Calculated properties

1. Ag5Cr2Cl12 (C2/m): r2SCAN+U volume of the conventional unit cell 883.1 Å³, number of atoms in the cell 38
2. Ag3Bi (#221): PET-OMAD-S (machine-learned potential) cell volume V 78.39 Å³, number of atoms in the cell 4, volume per atom 19.60 Å³